DFT results

PuAcRb2O6 (Fm-3m) was studied in r2SCAN meta-GGA, where its magnitude of the Pu spin magnetic moment with spin-orbit coupling equals 1.10 μ_B.